Simulation summary

NaUI<sub>4</sub>Br<sub>2</sub> [No. 5]
functional: r2SCAN+U
normalized first moment of the occupied Br 4p projected density of states about the VBM: -1.95 eV

rubidium lutetium zinc selenide (RbLuZnSe<sub>3</sub>) [No. 63]
functional: r2SCAN+rVV10
normalized first moment of the occupied Zn 3d projected density of states about the VBM: -6.56 eV
selenium 4p occupation number per atom: 4.9
normalized first moment of the occupied Se 4p projected density of states about the VBM: -1.98 eV

SrCuSbS<sub>3</sub> [No. 11]
functional: r²SCAN
normalized first moment of the occupied S 3p projected density of states about the VBM: -3.42 eV

SrInBr2Cl [No. 11]
functional: r2SCAN+rVV10
normalized first moment of the occupied Cl 3p projected density of states about the VBM: -2.74 eV

chalcopyrite AgInS2 [I-42d]
functional: r²SCAN
normalized first moment of the occupied S 3p projected density of states about the VBM: -2.96 eV

potassium lithium indium arsenide (KLiInAs<sub>2</sub>) [No. 12]
functional: r2SCAN+rVV10
normalized first moment of the occupied As 4s projected density of states about the VBM: -10.35 eV
arsenic 4p occupation number per atom: 4.0
normalized first moment of the occupied As 4p projected density of states about the VBM: -2.22 eV

cesium yttrium cobalt chloride (CsYCoCl<sub>6</sub>) [No. 5]
functional: r2SCAN+U+rVV10
normalized first moment of the occupied Cl 3p projected density of states about the VBM: -1.48 eV

lead iridium sulfide (PbIr<sub>4</sub>S<sub>8</sub>) [No. 5]
functional: r²SCAN
normalized first moment of the occupied S 3p projected density of states about the VBM: -4.30 eV